InFeB₂O₆ [R3̄, #148] by DFT (PBEsol) (remark: not the ground state) → total magnetic moment per formula unit 5.0 Bohr magnetons